Simulation summary

BaSr2CaRh in P4/mmm / DFT-r2SCAN / electric field gradient V_zz at Ba 0.69 ×10²¹ V/m² / EFG asymmetry parameter η at the Ba site 0.00 / Ba quadrupolar coupling magnitude 3.95 MHz / highest pure quadrupole resonance frequency of barium 1.97 MHz / electric field gradient V_zz at Sr -8.03 ×10²¹ V/m²